TaNb(PO4)3 in R3c, No. 161 by DFT (r2SCAN) → mass density 3.79 g/cm^3
V3Al2C in P4132 by DFT (r2SCAN) → mass density 4.97 g/cm^3, energy above the lowest-energy combination of other phases 25 meV per atom, E_coh per atom 5.27 eV/atom, DOS at the Fermi level 0.51 per eV per atom
amorphous As21Ge18Se61 by r2SCAN+rVV10 (remark: a learned potential made the glass) → ρ 4.280 g/cm^3, elastic modulus 15.511 GPa, average atomic coordination 2.563, mean bond length ⟨d⟩ 2.404 Å, formation energy E_f -0.126 eV/atom
KSb in Pnma, No. 62 by DFT (r2SCAN) → mass density 3.47 g/cm^3, energy above the lowest-energy combination of other phases 46 meV per atom, E_coh per atom 2.23 eV/atom, DOS at the Fermi level 0.13 per eV per atom; vs observed: KSb (P21/c): density = 3.52 g/cm³ (X-ray)
CuMgO2 in P4/mmm, No. 123 by r2SCAN+U → mass density 4.96 g/cm^3, energy above the lowest-energy combination of other phases 328 meV per atom
a-HfBaSiZrOxNy (Hf:Ba:Si:Zr = 50:24:18:8, O:N = 78:22) by r2SCAN+rVV10 (remark: a learned potential made the glass) → ρ 6.89 g/cm^3
ZnScInSe4 in Imma, No. 74 by r2SCAN+rVV10 → mass density 5.33 g/cm^3, energy above the lowest-energy combination of other phases 38 meV per atom, E_coh per atom 3.92 eV/atom
TlHoTe2 in R-3m by r2SCAN+rVV10 → mass density 7.70 g/cm^3, energy above the lowest-energy combination of other phases -52 meV per atom; vs observed: density = 7.48 g/cm³ (α-NaFeO2 type, X-ray density)
Nb4W3Mn in P4/mmm, No. 123 by DFT (r2SCAN) → mass density 12.3 g/cm^3
Y2Sc3P3 in C2/m, No. 12 by r2SCAN+rVV10 → mass density 3.56 g/cm^3, E_coh per atom 5.24 eV/atom, DOS at the Fermi level 0.561 per eV per atom
Hf2Ti2N3 in C2/m by DFT (PBEsol) → mass density 9.93 g/cm^3, energy above the lowest-energy combination of other phases 1 meV per atom, DOS at the Fermi level 0.44 per eV per atom
Cu2CoTiS4 in I-42m, No. 121 by DFT (r2SCAN) → mass density 4.07 g/cm^3, energy above the lowest-energy combination of other phases 49 meV per atom, E_coh per atom 4.40 eV/atom